Simulation summary

Compound	Symmetry	Case	Functional	(+/0) level relative to the valence band maximum [eV]	(+/0) level's depth below the conduction band minimum [eV]	(0/-) level relative to the valence band maximum [eV]	(0/-) level's depth below the conduction band minimum [eV]	(-/2-) level relative to the valence band maximum [eV]	(-/2-) level's depth below the conduction band minimum [eV]
MgCN2	P63/mmc	N vacancy	r2SCAN with HSE06 band edges	3.97	1.00	4.45	0.52	4.64	0.33